According to r²SCAN, Zn2CaSrAs3 (space group C2/m) has a Vzz at the Sr nucleus of 1.29 ×10²¹ V/m², an asymmetry parameter of the electric field gradient at Sr of 0.90, a Sr NQCC (absolute value) of 9.53 MHz, a Sr NQR frequency ν_NQR (highest line) of 1.48 MHz, a Vzz at the Ca nucleus of 0.56 ×10²¹ V/m² and an asymmetry parameter of the electric field gradient at Ca of 0.41.

At the M06-SX level, C8H10P2 (space group P2_1/c) (at 2 GPa) shows a computed smallest direct gap of 4.537 eV.